When SSe [C2, no. 5] is calculated with r2SCAN+rVV10, the shear elastic modulus is 6.9 GPa, the Young's modulus is 17.4 GPa, the Poisson's ratio σ is 0.27, the theoretical density is 3.40 g cm⁻³, the bulk modulus of elasticity is 12.7 GPa and the Ranganathan–Ostoja-Starzewski anisotropy index is 3.5. In the lab, SSe (phase not stated) shows a density of 3.2 g/cm³.